With BLYP, we obtain for MgRhSi (P-62m, No. 189) a unit cell volume of 145.4 Å³ and a number of atoms in the cell of 9.

Calculations on Pb4CdSeTe4 (I4/mmm, No. 139) with r²SCAN yield a unit cell volume of 660.9 Å³, a number of atoms in the cell of 20 and a volume per atom of 33.04 Å³.

Calculations on Ba3PbMn4O12 (P-3m1) with GGA-PBE (remark: not the ground state) yield a unit cell volume of 260.6 Å³ and a number of atoms in the cell of 20.

With HSE06, we obtain for Sc2CuAl3 (P-6m2) a unit cell volume (Z = 1) of 106.7 Å³.

With r²SCAN, we obtain for Y8Ni8RuBi7 (F-43m) a unit cell volume of 2124 Å³ and a number of atoms in the cell of 96.

Calculations on InGaNSb (Pmm2, No. 25) with r²SCAN yield a unit cell volume (Z = 1) of 84.12 Å³.

With r²SCAN, we obtain for Ba4Pt4ZnCd3 (Imm2, No. 44) a unit cell volume (24 atoms) of 674.9 Å³.

Calculations on CdZr3C2 (P6_3/mmc, No. 194) with GGA-PBEsol yield a unit cell volume (Z = 2) of 194.4 Å³.